We ran derived from DFT (r²SCAN) on Li5TiAs3 in P21/c (start: r²SCAN) and found that its Eg (r2SCAN starting point of G0W0) is 1.00 eV.